Crystal  Space group  System  Theory  Remark  Result
GaMg8  I4/mmm, no. 139  (110) surface, top layer 3 Mg, then 3 Mg  r2SCAN  -  workfunction 3.8 eV
Cd4HgS3Te2  Cm  -  r2SCAN+D4  -  V/N 29 Å³ per atom
BeMg3Te2S2  Cm  -  r2SCAN  -  V/N 25 Å³ per atom
BP  R-3m, no. 166  for T = 600 K  r2SCAN  -  50% quantile of the κL-weighted phonon frequency distribution for a 100 nm grain size 269 cm^-1; 90% quantile of the κL-weighted phonon frequency distribution for a 100 nm grain size 409 cm^-1
ZnCdSe2  P-4m2, no. 115  Se vacancy, under the most favorable growth conditions for the defect  r2SCAN+rVV10 with HSE06 band edges  further charges may be stable  charge-state +2 formation energy (EF at the VB maximum) -0.13 eV; charge-state +1 formation energy (EF at the VB maximum) 0.97 eV; charge-state 0 formation energy (EF at the VB maximum) 1.48 eV
AlTl2LiF6  Fm-3m, no. 225  -  r2SCAN  -  mean Bader basin volume V_Bader of Li 3.7 Å3; mean Bader basin volume V_Bader of Tl 23.8 Å3; mean Bader basin volume V_Bader of Al 3.1 Å3; mean Bader basin volume V_Bader of F 13.4 Å3
Gd/AlGaSb2(001)  -  -  r2SCAN  -  energy per unit interface area -2.37 J/m2
Al2Ga2As2O9  Pbam, no. 55  Se on the As site, under the most favorable growth conditions for the defect  r2SCAN with HSE06 band edges  -  charge-state +1 formation energy (EF at the VB maximum) -0.65 eV; charge-state 0 formation energy (EF at the VB maximum) 2.45 eV; charge-state -1 formation energy (EF at the VB maximum) 5.32 eV; charge-state -2 formation energy (EF at the VB maximum) 9.34 eV; charge-state -3 formation energy (EF at the VB maximum) 12.55 eV